First-principles data

Crystal	Space group	Method	Result
tetragonal KLaO6Ti2	P4/mmm	PBE	conventional cell volume 121.8 Å³; number of atoms in the cell 10
monoclinic Ge3Si5WZr3	P2	PBE	unit-cell volume (12 atoms) 197.1 Å³; volume per atom 16.42 Å³
Tb2MgNi9Cu3B3	R-3m	r²SCAN	unit cell volume (hexagonal axes, Z = 6) 1308 Å³; volume per atom 12.11 Å³
tetragonal MgPd	P4/mmm	PBEsol	unit-cell volume 31.00 Å³; number of formula units Z 1
cubic AsNiSc	F-43m	AM05	conventional cell volume 191.5 Å³; number of formula units Z 4; volume per atom 15.96 Å³
monoclinic FeO4Zn2	C2/c	r2SCAN+U	conventional cell volume 296.8 Å³; number of atoms in the cell 28
Mn2Rh3Bi	P-3m1	PET-OMat-S (machine-learned potential)	conventional cell volume 95.64 Å³; number of atoms in the cell 6
tetragonal AlO	I4/mmm	PBEsol	unit-cell volume (Z = 4) 102.8 Å³